crystal	space group	functional	remark	result
Al2PSb	R3m	GGA-PBE	-	unit-cell volume (hexagonal axes, 12 atoms) 302.5 Å³
Al2SeS	P-6m2	DFT-LDA	-	unit-cell volume 179.3 Å³; number of atoms in the cell 8
orthorhombic potassium thallium chloride K2TlCl3	Cmcm	r2SCAN+rVV10	-	unit-cell volume (Z = 4) 723.4 Å³
O3-type NaCrO2	-	GGA-PBEsol	not the ground state	unit-cell volume (hexagonal axes, 12 atoms) 121.5 Å³
monoclinic Mg-Pt-Al compound Mg3Pt2Al4	C2/m	BEEF-vdW	-	unit-cell volume (Z = 2) 312.0 Å³
monoclinic magnesium zinc cadmium oxide Mg4ZnCdO6	C2/m	SevenNet-0+D3(BJ) (machine-learned potential)	-	unit-cell volume 243.2 Å³; number of atoms in the cell 24
orthorhombic copper magnesium rhodium oxide CuMgRhO4	Imma	r²SCAN	-	unit-cell volume (28 atoms) 299.3 Å³
PtCd5	P-6m2	SCAN	-	unit-cell volume (6 atoms) 117.7 Å³; volume per atom 19.61 Å³
CsAuS	Cmcm	PET-OMAD-S (machine-learned potential)	-	unit-cell volume (Z = 4) 389.2 Å³
tetragonal indium aluminum arsenide InAl2As3	I-4m2	GFN1-xTB (tight binding)	doubtful: it relaxed to a cell whose proportions differ from the given one's by over 8%	unit-cell volume 276.2 Å³; number of atoms in the cell 12
triclinic Mn-Pd-Au compound Mn3Pd2Au4	P-1	r²SCAN	-	unit-cell volume 291.2 Å³; number of atoms in the cell 18
Cd4ZnS4Te	Imm2	Stillinger-Weber (force field)	-	unit-cell volume 505.8 Å³; number of atoms in the cell 20